crystal	symmetry	system	theory	remark	ΔH_f [eV per atom]	expt.
TlCd2PN4	Pmn21	-	DFT-HSE06	-	0.15	-
CoCuO4	I41md	-	DFT (LDA)	doubtful: it includes the strain energy of another functional's geometry	-0.89	-
V3Co2Ir	C2/m	-	RPA@r2SCAN	-	-0.23	-
LaPtAg	Cmcm	-	DFT-r2SCAN	-	-0.81	-
NbZrTe3	C2/m	-	r2SCAN+rVV10	-	-0.79	-
Li4Ge2S5O	Cm	-	SevenNet-0 (machine-learned potential)	-	-1.01	-
Ca2Zn	I4/mcm	-	DFT-r2SCAN	-	-0.16	-
Ag2F3	R-3c	R-3c before relaxation	PET-MAD-S 1.6 (machine-learned potential)	-	-1.24	-
Y2InGa2P5	I4mm	-	MACE-MPA-0 (machine-learned potential)	-	-0.59	-
Pb2Cd2SSe3	P3m1	-	DFT (LDA)	-	-0.41	-
rocksalt rubidium fluoride	Fm-3m	-	revPBE+D3	-	-2.72	formation enthalpy -133.23 kcal/mol (298 K)
Bi2NiSr	P4/nmm	-	r2SCAN+rVV10	-	-0.46	-